Computed values

| Crystal | Symmetry | Functional | Remark | Result |
|---|---|---|---|---|
| Ba2Cl3F13 | P1 | r2SCAN | - | total magnetic moment 0.00 μB/formula unit |
| Hg2In2S | R-3m | r2SCAN+rVV10 | - | magnetic moment 0.00 μB/formula unit |
| CeTi2Si2Sb | P4mm | PBEsol | another spin order may be lower | total spin moment 0.76 μB/formula unit |
| La2Ni2Zn | Immm | r2SCAN+rVV10 | - | net magnetic moment 0.00 μB/formula unit |
| ReCoBe4 | F-43m | r2SCAN | - | total spin moment 2.21 μB/formula unit |
| Mn2FeSn | P4/mmm | PBEsol | other calculations of this phase find no net moment | net moment 6.13 μB per formula unit |
| Pb2UF8 | I4/mmm | r2SCAN+U | - | total magnetic moment 2.00 μB/formula unit |
| tantalum(IV) oxide (TaO2) | I4_1/amd | r2SCAN | - | net magnetic moment 0.00 μB/formula unit |
| Hf3BiSe | P4/nmm | rev-vdW-DF2 | - | magnetic moment per formula unit 0.00 μB |
| Hg2SeS | P-4m2 | r2SCAN+rVV10 | - | magnetic moment 0.00 μB per formula unit |
| 1T-VS2 | P-3m1 | r2SCAN+D3(BJ) | - | magnetic moment 0.99 μB/formula unit |
| Ba2Sr4Al3Sb3O18 | I4/mmm | r2SCAN | - | magnetic moment 0.00 μB per formula unit |
| Hf2CS MAX phase | P6_3/mmc | r2SCAN | - | total spin moment 0.00 μB per formula unit |
| Li2Fe3SbO8 | Cc | r2SCAN+U | the magnetic order is undecided | magnetic moment 5.00 μB per formula unit |
| Pt2NiGa | P4/mmm | PBEsol+SOC | - | net moment 0.04 μB per formula unit |
| Ba7Cu24SnO32 | Fmm2 | r2SCAN+U | - | total magnetic moment 0.00 μB per formula unit |
| Sr7CrTa4V4O24 | P-42m | r2SCAN+U | the magnetic order is undecided | net moment 4.0 μB per formula unit |
| TcO(SO4) | C2/c | HSE06 | - | total magnetic moment 0.00 μB per formula unit |
| Hf2Nb2C3 | C2/m | PBEsol | - | net magnetic moment 0.00 μB/formula unit |
| Li2(OH)Cl | P4mm | vdW-DF-cx | - | total magnetic moment per formula unit 0.00 μB |
| MnAu2Zn8 | Immm | r2SCAN | - | magnetic moment per formula unit 3.35 μB |
| UTi2O6 | C2/m | OFR2 | - | magnetic moment per formula unit 2.00 μB |
| V2SiS4 | Pnma | r2SCAN+rVV10 | - | net moment 0.00 μB/formula unit |
| Hf2BBi | P63/mmc | r2SCAN | - | net moment 0.00 μB per formula unit |
| Nb3As4 | Pnma | r2SCAN+rVV10 | - | total spin moment per formula unit 1.10 μB |
| Co2FeGa | Fm-3m | optB86b-vdW | - | total spin moment 5.02 μB/formula unit |
| 1T-nickel ditelluride | P-3m1 | RPBE | - | magnetic moment 0.00 μB per formula unit |
| TaNi5 | Cmmm | r2SCAN | - | net moment per formula unit 0.00 μB |
| Y5C | P6_3/mmc | r2SCAN | the magnetic order is undecided | net magnetic moment per formula unit 0.49 μB |
| RuRh4Ni | Amm2 | PBEsol | - | total magnetic moment 0.38 μB/formula unit |
| PaU2O8 | Pmma | r2SCAN | - | magnetic moment 0.00 μB per formula unit |
| Ba2CuUO6 | I4/m | r2SCAN+rVV10 | - | net moment 0.00 μB per formula unit |